ordered YIn0.5Ga0.5 in Amm2, No. 38
functional: PBEsol
V/N: 25.2 Å^3/atom

Mg3AlSbO7 in I4mm
functional: r²SCAN
V/N: 11.2 Å^3/atom